Compound	Symmetry	Functional	V/N [Å³ per atom]
monoclinic Ag8AuIn2	C2/m	DFT-r2SCAN	18.2
τ-Ni20Al3B6	-	DFT-r2SCAN	9.6